## Co2Ga3 (P-3m1)
r²SCAN results
average QTAIM atomic volume of Co: 12.6 Å^3
average QTAIM atomic volume of Ga: 14.0 Å^3

## Ba7H12Cl2 (P-6)
r²SCAN results
average QTAIM atomic volume of Ba: 27.2 Å^3
average QTAIM atomic volume of H: 13.5 Å^3
average QTAIM atomic volume of Cl: 31.9 Å^3

## 2H-silver nickelate (P6_3/mmc)
r²SCAN+U results
average QTAIM atomic volume of Ag: 17.1 Å^3
average QTAIM atomic volume of Ni: 7.7 Å^3
average QTAIM atomic volume of O: 10.6 Å^3

## BiBS3O12 (C2/c)
r²SCAN results
average QTAIM atomic volume of Bi: 16.5 Å^3
average QTAIM atomic volume of B: 1.1 Å^3
average QTAIM atomic volume of S: 3.4 Å^3
average QTAIM atomic volume of O: 15.0 Å^3

## Ba3SrRe2N6 (P-3m1)
r²SCAN results
average QTAIM atomic volume of Ba: 27.5 Å^3
average QTAIM atomic volume of Sr: 17.0 Å^3
average QTAIM atomic volume of Re: 23.2 Å^3
average QTAIM atomic volume of N: 19.1 Å^3

## ScZrRhCu (F-43m)
r²SCAN results
average QTAIM atomic volume of Sc: 10.7 Å^3
average QTAIM atomic volume of Zr: 14.6 Å^3
average QTAIM atomic volume of Rh: 25.2 Å^3
average QTAIM atomic volume of Cu: 18.4 Å^3

## Pd4CuAl (C2/m)
r²SCAN results
average QTAIM atomic volume of Pd: 17.0 Å^3
average QTAIM atomic volume of Cu: 10.8 Å^3
average QTAIM atomic volume of Al: 5.4 Å^3

## Ba(OH)2 (P21/c)
r²SCAN results
average QTAIM atomic volume of Ba: 24.1 Å^3
average QTAIM atomic volume of O: 16.9 Å^3
average QTAIM atomic volume of H: 2.2 Å^3

## Na5SrNbP4 (Cc)
r²SCAN results
average QTAIM atomic volume of Na: 10.8 Å^3
average QTAIM atomic volume of Sr: 20.0 Å^3
average QTAIM atomic volume of Nb: 15.9 Å^3
average QTAIM atomic volume of P: 45.6 Å^3

## C6H6AgClN4O4 (P-1)
r²SCAN+rVV10 results
average QTAIM atomic volume of Ag: 21.4 Å^3
average QTAIM atomic volume of C: 9.4 Å^3
average QTAIM atomic volume of O: 16.8 Å^3
average QTAIM atomic volume of N: 12.1 Å^3
average QTAIM atomic volume of H: 5.0 Å^3
average QTAIM atomic volume of Cl: 5.5 Å^3

## Sr3Zn2Sn3 (Cmcm)
r²SCAN results
average QTAIM atomic volume of Sr: 21.4 Å^3
average QTAIM atomic volume of Zn: 22.8 Å^3
average QTAIM atomic volume of Sn: 39.1 Å^3

## BaNiSi3 (I4mm)
r²SCAN results
average QTAIM atomic volume of Ba: 22.6 Å^3
average QTAIM atomic volume of Ni: 15.6 Å^3
average QTAIM atomic volume of Si: 18.1 Å^3